copper (space group #225), +1.6% biaxial strain parallel to (001); MACE-MPA-0 (machine-learned potential); E_strained − E_unstrained 1.643 meV per atom; average in-plane stress (σxx + σyy)/2 (tensile > 0) 1.308 GPa
Na3IrMn2O6 (space group #12); PBE+U; largest atomic spin magnetic moment 4.430 Bohr magnetons
rock salt hafnium monocarbide (space group #225), +4.5% shear, axes [001] and [110]; PBE; wavenumber of the lowest-lying optical phonon at the Brillouin zone centre (negative if imaginary) 406.3 cm⁻¹
CdBe4SSe4 (space group #44); PBEsol (remark: doubtful); hole conductivity effective mass (directional harmonic mean) 0.468 m_0
2H-SiGe, -2.4% biaxial strain parallel to (0001); PBEsol (remark: doubtful: the gap is so narrow that the bands may be inverted); hole conductivity effective mass (directional harmonic mean) 0.188 m_0
UOs2Be2 (space group #139); r2SCAN; enthalpy of formation 0.02 eV/atom
Ti2FeP2 (space group #122); PBE; net spin moment 0.00 μB/atom
KSn2S4 (space group R-3m); HSE06; calculated Eg 0.00 eV
CsZnSiTe3 (space group #12); r2SCAN+rVV10; mean atomic volume 36.3 Å3/atom
chalcopyrite silver aluminium telluride, temperature: 300; r2SCAN; four-phonon contribution to the total scattering rate of heat-carrying phonons at 300 K (BTE, r2SCAN) 24 %; cutoff MFP giving half of the total lattice thermal conductivity at 300 K by the BTE with the r2SCAN meta-GGA 66.0 nm
cubic antiperovskite Ni3InC; r2SCAN; bandwidth of hyperbolic dispersion 0.00 eV; metric chroma (C*) 16; lightness L* 71; color coordinate a* 2; b* 16; minimum plasma energy over polarizations 3.99 eV
LaZn2Ga2 (space group #139); r2SCAN; r2SCAN square-wire resistivity ρ (w = 8 nm, T = 300 K) 32.3 μΩ-cm
hexagonal FeInO3 (space group P63/mmc); r2SCAN+U; energy advantage of parallel spin alignment over the best alternative arrangement -189 meV per magnetic atom
CH3NH3SnI3 (space group #160); r2SCAN with spin-orbit coupling; conduction-band-edge spin splitting calculated with r²SCAN 3 meV; αR (CBM, r2SCAN) 0.44 eV Å; uniaxial spin fraction at the CB edge (r2SCAN) 50 %; overall proportion of CBM spin polarization along one axis from r2SCAN 50 %; ΔE_valley (VBM, r2SCAN) 0.000 meV
zinc blende cadmium telluride (space group #216); r2SCAN+rVV10; density 5.72 g/cm³; atomization energy per atom 2.42 eV/atom; vs experiment: density = 5.87 g/cm³ (zincblende), cohesive energy = 99 kcal/mol, or 2.15 eV per atom
PbSn(PO4)2 (space group #148); PBEsol; density 5.82 g/cm³
Na3NdBi2 (space group #164); PET-OMat; temperature derivative of pressure at constant volume and 300 K from a machine-learned interatomic potential 2.84 MPa/K
mercury gallium telluride (space group #82), fixed HgIn2Te4 cell; r2SCAN; hole conductivity effective mass (directional harmonic mean) 0.221 m_0
AgS (space group P-6m2); PET-MAD, harmonic (on a structure that the potential relaxed and DFT didn't); lowest zone-center optical phonon frequency (MLIP, imaginary shown as negative) -30 cm⁻¹; maximum phonon frequency at Γ from a machine-learned interatomic potential (no NAC) 469 cm⁻¹; lowest phonon frequency at cell-doubling wavevectors from a machine-learning potential (negative if imaginary) -53 cm⁻¹; largest imaginary phonon frequency from a machine-learning potential (given as negative, 0 if none) -53 cm⁻¹; phonon ω_max (MLIP) 469 cm⁻¹
Be3BrF5 (space group #1); HSE06; calculated minimum direct band gap 7.15 eV
tantalum oxynitride (space group #129); r2SCAN; net spin moment 0.00 μB/atom
BiSbBr6 (space group #146), two-dimensional crystal, 1L nanosheet; PET-OMAD-S+D3(BJ) (machine-learned potential); cleaving energy 0.28 J/m^2
Ir4GeP (space group #123); r2SCAN; density 16.11 g/cm³; energy above the lowest-energy combination of other phases 83 meV per atom; atomization energy per atom 6.23 eV/atom; N(EF) 0.58 per eV per atom
Ba2Sr2Ti3GeO12 (space group Pn-3m); r2SCAN; mean atomic volume 12.2 Å3/atom